crystal	symmetry	theory	result
RuRh5Pd2	I4/mmm, No. 139	r2SCAN	ruthenium 4d density of states at the Fermi energy per eV per ruthenium atom 1.57; rhodium 4d density of states at the Fermi energy per eV per rhodium atom 1.15; palladium 4d density of states at the Fermi energy per eV per palladium atom 1.04
Pt5InGa	P4/mmm, No. 123	r2SCAN	platinum 5d density of states at the Fermi energy per eV per platinum atom 0.65; indium 5s density of states at the Fermi energy per eV per indium atom 0.18; indium 5p density of states at the Fermi energy per eV per indium atom 0.17; gallium 4s density of states at the Fermi energy per eV per gallium atom 0.046; gallium 4p density of states at the Fermi energy per eV per gallium atom 0.38
Bi2CuSnSe5	Cmc21, No. 36	r2SCAN+rVV10	bismuth 6s density of states at the Fermi energy per eV per bismuth atom 0.010; bismuth 6p density of states at the Fermi energy per eV per bismuth atom 0.10; copper 3d density of states at the Fermi energy per eV per copper atom 0.16; tin 5s density of states at the Fermi energy per eV per tin atom 0.52; tin 5p density of states at the Fermi energy per eV per tin atom 0.070; selenium 4p density of states at the Fermi energy per eV per selenium atom 0.28
Sc6In5Sn	Immm	r2SCAN	scandium 3d density of states at the Fermi energy per eV per scandium atom 0.82; indium 5s density of states at the Fermi energy per eV per indium atom 0.029; indium 5p density of states at the Fermi energy per eV per indium atom 0.20; tin 5s density of states at the Fermi energy per eV per tin atom 0.028; tin 5p density of states at the Fermi energy per eV per tin atom 0.18
Zr2Mn3Al	P63/mmc, No. 194	r2SCAN	zirconium 4d density of states at the Fermi energy per eV per zirconium atom 0.95; manganese 3d density of states at the Fermi energy per eV per manganese atom 0.48; aluminum 3p density of states at the Fermi energy per eV per aluminum atom 0.25
Cu3Au3Ga	P63/m	r2SCAN	copper 3d density of states at the Fermi energy per eV per copper atom 0.097; gold 5d density of states at the Fermi energy per eV per gold atom 0.081; gallium 4s density of states at the Fermi energy per eV per gallium atom 0.11; gallium 4p density of states at the Fermi energy per eV per gallium atom 0.42
HfTi2Rh	P4/mmm, No. 123	r2SCAN	hafnium 5d density of states at the Fermi energy per eV per hafnium atom 0.53; titanium 3d density of states at the Fermi energy per eV per titanium atom 1.31; rhodium 4d density of states at the Fermi energy per eV per rhodium atom 0.66
ScMg3Pd12	P4/mmm, No. 123	r2SCAN	scandium 3d density of states at the Fermi energy per eV per scandium atom 0.47; palladium 4d density of states at the Fermi energy per eV per palladium atom 0.87